Calculated properties

## Be3ZnTe4(10-10) surface (#186)
r²SCAN+rVV10 results
surface energy σ: 0.5 J/m²